{"formula": "RhCo", "sg": "R-3m", "xc": "PET-OMat-S (machine-learned potential)", "unit cell volume (hexagonal axes, 6 atoms) [Å³]": 76.38}
{"formula": "KAu5", "sg": "P6/mmm, no. 191", "xc": "r²SCAN", "unit cell volume (Z = 1) [Å³]": 130.4}
{"formula": "Tl2Ni2VS4", "sg": "C222", "xc": "PBEsol", "unit cell volume (Z = 2) [Å³]": 353.2}
{"formula": "Sc3Pd12In", "sg": "P4/mmm, no. 123", "xc": "r²SCAN", "unit cell volume (Z = 1) [Å³]": 252.3}